crystal, symmetry, theory, unscreened plasma frequency [eV], Fermi-surface rms average of v_F [×10⁵ m/s], λ × ρ_0 [×10⁻¹⁶ Ω m²], min. plasma freq. [eV], maximum plasma frequency [eV], resistivity × MFP along the best axis [×10⁻¹⁶ Ω m²]
Ti2MnNiPt2Al2, P-4m2, r2SCAN meta-GGA, 3.03, 3.46, 19.3, 3.03, 3.04, 18.8